compound	symmetry	theory	magnetic moment per formula unit [μB]
orthorhombic Sc5Ir2Ga5 intermetallic	No. 71	r²SCAN	0.00
monoclinic Ba6Ca2O18Ru3Ta	No. 8	r²SCAN	0.00